Mn3V2O8 in P-1 was studied in DFT-PBEsol, where its unit cell volume equals 164.0 Å³, its number of formula units Z equals 1 and its volume per atom equals 12.61 Å³.
Within DFT-PBEsol, GeSeO in P31 is found to have a unit cell volume (Z = 3) of 186.6 Å³.
Within DFT-PBEsol, 1T-PdSe2 in P-3m1 is found to have a unit cell volume of 57.60 Å³ and a number of formula units Z of 1.
Cr3MnSe4 in P2/m was studied in PET-OMat-S (machine-learned potential) (remark: not the ground state), where its unit cell volume (8 atoms) equals 154.1 Å³.
HfZrN2O in Cm was studied in DFT-PBEsol, where its unit cell volume equals 354.2 Å³ and its number of formula units Z equals 6.
Within DFT-PBEsol, L12-ordered NiPt3 is found to have a unit cell volume (4 atoms) of 55.98 Å³ and a volume per atom of 13.99 Å³.
Within DFT-r2SCAN, MnFeNi6 in P4/mmm is found to have a unit cell volume of 88.00 Å³ and a number of formula units Z of 1.
AlBN2 in P-6m2 was studied in PBE+D3(BJ), where its unit cell volume (4 atoms) equals 48.83 Å³.